Hf₂Se₄BrCl₃ in P1, #1
functional: PET-OMAD-S+D3(BJ) (machine-learned potential)
K0: 32 GPa

Cu5Au6Al in P2/m
functional: DFT (r2SCAN)
formation energy: -0.13 eV per atom

HfZrAuAg in P4mm, #99, (110)-oriented surface, 4.9 Å film
functional: HSEsol
calculated band gap: 0.00 eV

HgGa4As4S in R3m, (0001) surface, ending in half a plane of Hg over As and, on the other side, ending in half a plane of Hg over S
functional: DFT (r2SCAN)
γ_avg: 0.79 J m⁻²
mean direction-averaged surface stress (tensile positive): 0.5 N/m

hexagonal molybdenum mononitride (11-20) contact on spinel magnesium orthogermanate (111)
functional: r2SCAN+rVV10 with HSE06 band edges
remark: this method failed a lab check: a barrier's change between two metals on one substrate
n-type barrier height: 0.32 eV
p-type barrier height: 4.93 eV

CsSrCO₃F in P-6m2, #187
functional: DFT-PBEsol
remark: without LO-TO splitting
highest-frequency Γ mode without LO–TO splitting: 1434 cm-1

CsCl-type TmTl
functional: DFT (r2SCAN)
shortest Tm–Tl distance: 3.23 angstrom

Ta₃W₅ in I-4m2, #119
functional: PET-OMAD-S (machine-learned potential)
lowest zone-center optical phonon frequency (negative if imaginary): 117.3 cm-1

CaNi₂O₄ in I4₁/amd, #141
functional: r2SCAN+U
average volume of calcium atoms by Bader partitioning: 12.6 Å^3
average volume of nickel atoms by Bader partitioning: 8.2 Å^3
average volume of oxygen atoms by Bader partitioning: 12.5 Å^3

Ag₂Zn₄Ga in C2/m, #12
functional: DFT (r2SCAN)
magnitude of e²qQ/h at the Ga site: 15.5 MHz
highest nuclear quadrupole resonance frequency of gallium: 8.89 MHz

tetragonal silver indium sulfide (110) on a chalcopyrite magnesium germanium arsenide (110) substrate
functional: r2SCAN+rVV10 with dielectric-dependent hybrid r2SCAN band edges
remark: not checked against measurements
ΔEv (AgInS₂ relative to MgGeAs₂): -0.72 eV
ΔEc (AgInS₂ relative to MgGeAs₂): -0.65 eV

Y₃Mg₃PdAu₂ in P-62m, #189
functional: DFT (r2SCAN)
average volume of yttrium atoms by Bader partitioning: 17.2 Å^3
average volume of magnesium atoms by Bader partitioning: 8.1 Å^3
average volume of palladium atoms by Bader partitioning: 44.1 Å^3
average volume of gold atoms by Bader partitioning: 40.5 Å^3